{"compound": "barium orthosilicate", "space_group": "Imm2", "method": "HSE06", "cell volume (14 atoms) [Å³]": 275.0, "volume per atom [Å³]": 19.64}
{"compound": "titanium palladium germanide (Ti6PdGe)", "space_group": "Pm-3", "method": "r2SCAN", "volume of the unit cell [Å³]": 127.8, "number of formula units Z": 1, "volume per atom [Å³]": 15.98}
{"compound": "Nb3WO8", "space_group": "P1", "method": "r2SCAN", "unit-cell volume (Z = 1) [Å³]": 139.0}
{"compound": "Sr-In-Ga compound SrInGa", "space_group": "Imm2", "method": "r2SCAN", "unit-cell volume [Å³]": 320.8, "number of atoms in the cell": 12, "volume per atom [Å³]": 26.73}
{"compound": "cesium magnesium titanium bromide (Cs3MgTiBr9)", "space_group": "P6322", "method": "r2SCAN", "volume of the unit cell (Z = 2) [Å³]": 964.0}
{"compound": "Sr3MnV2O8", "space_group": "P21", "method": "r²SCAN+U", "unit cell volume [Å³]": 355.9, "number of atoms in the cell": 28, "volume per atom [Å³]": 12.71}
{"compound": "silver phosphide (Ag7P)", "space_group": "Fm-3m", "method": "PET-MAD-S 1.6 (machine-learned potential)", "unit cell volume (32 atoms) [Å³]": 547.9}
{"compound": "cesium lithium oxide (CsLi3O2)", "space_group": "C2/m", "method": "r2SCAN", "unit cell volume [Å³]": 327.4, "number of formula units Z": 4}
{"compound": "NaYSSe", "space_group": "R3m", "method": "MACE-MPA-0 (machine-learned potential)", "cell volume (hexagonal axes, Z = 3) [Å³]": 296.5}
{"compound": "Ag3VO4", "space_group": "C2/c", "method": "r2SCAN", "volume of the unit cell [Å³]": 462.4, "number of atoms in the cell": 32, "volume per atom [Å³]": 14.45}
{"compound": "Sn3PO4F3", "space_group": "R3", "method": "r2SCAN", "unit cell volume (hexagonal axes, Z = 3) [Å³]": 574.1}
{"compound": "beta-pyrochlore CsOs2O6", "method": "vdW-DF2", "cell volume V (Z = 8) [Å³]": 1128}
{"compound": "thallium yttrium bismuth sulfide (Tl2YBiS4)", "space_group": "P2/m", "method": "r²SCAN+rVV10", "unit cell volume [Å³]": 210.3, "number of formula units Z": 1}
{"compound": "gallium aluminum antimonide (Ga3AlSb4)", "space_group": "R3m", "method": "SevenNet-l3i5 (machine-learned potential)", "unit cell volume (hexagonal axes) [Å³]": 712.1, "number of formula units Z": 3}
{"compound": "Ti2V2CN3", "space_group": "Cmmm", "method": "HSE06", "unit cell volume [Å³]": 143.9, "number of formula units Z": 2}
{"compound": "Sr-Au-In compound SrAuIn", "space_group": "Pnma", "method": "r²SCAN+rVV10", "cell volume (Z = 4) [Å³]": 309.2, "volume per atom [Å³]": 25.77}
{"compound": "Ti-Hf-Mo compound Ti2HfMo2", "space_group": "R-3m", "method": "r²SCAN+SOC", "volume of the conventional unit cell (hexagonal axes) [Å³]": 258.3, "number of formula units Z": 3, "volume per atom [Å³]": 17.22}
{"compound": "V-Li compound V7Li", "space_group": "I4/mmm", "method": "r2SCAN", "cell volume (Z = 2) [Å³]": 212.5, "volume per atom [Å³]": 13.28}
{"compound": "Mg3YTe4", "space_group": "Cmmm", "method": "PET-OMAD-S (machine-learned potential)", "volume of the conventional unit cell [Å³]": 426.4, "number of atoms in the cell": 16, "volume per atom [Å³]": 26.65}
{"compound": "Zn3SSeTe", "space_group": "Cm", "method": "PET-MAD-S 1.6+D3(BJ) (machine-learned potential)", "volume of the conventional unit cell [Å³]": 275.7, "number of atoms in the cell": 12}
{"compound": "YNbN2", "space_group": "Pnma", "method": "PBEsol", "unit cell volume (16 atoms) [Å³]": 196.7, "volume per atom [Å³]": 12.30}
{"compound": "Ge2TeS", "space_group": "P63mc", "method": "r2SCAN", "conventional cell volume (8 atoms) [Å³]": 207.4}
{"compound": "Zn6STe5", "space_group": "P3m1", "method": "Stillinger-Weber (force field)", "volume of the conventional unit cell (12 atoms) [Å³]": 321.7, "volume per atom [Å³]": 26.81}
{"compound": "PdPtCuAu", "space_group": "P4mm", "method": "r2SCAN", "cell volume (4 atoms) [Å³]": 59.12}
{"compound": "Si2GeSn", "space_group": "Fmm2", "method": "PET-OMat-S (machine-learned potential)", "conventional cell volume [Å³]": 417.4, "number of formula units Z": 4}
{"compound": "Ta4CN", "space_group": "I-4m2", "method": "MS0", "unit cell volume (Z = 2) [Å³]": 160.6, "volume per atom [Å³]": 13.38}
{"compound": "NbO2F", "space_group": "P-6m2", "method": "r²SCAN+rVV10", "volume of the conventional unit cell [Å³]": 194.6, "number of formula units Z": 3}
{"compound": "beryllium cadmium mercury sulfide (Be3CdHg3S7)", "space_group": "R3m", "method": "PBEsol", "conventional cell volume (hexagonal axes) [Å³]": 845.0, "number of atoms in the cell": 42}
{"compound": "SnSiSe4", "space_group": "P2", "method": "PBE", "unit cell volume [Å³]": 541.6, "number of atoms in the cell": 18}
{"compound": "indium gallium aluminum antimonide (InGaAlSb3)", "space_group": "Cm", "method": "r2SCAN", "unit cell volume [Å³]": 373.0, "number of formula units Z": 2}
{"compound": "Ca6SeTe5", "space_group": "C2/m", "method": "r²SCAN+D3(BJ)-ATM", "conventional cell volume (24 atoms) [Å³]": 740.2}
{"compound": "NaFe4S4", "space_group": "Cmmm", "method": "r²SCAN+rVV10", "unit cell volume (18 atoms) [Å³]": 351.2}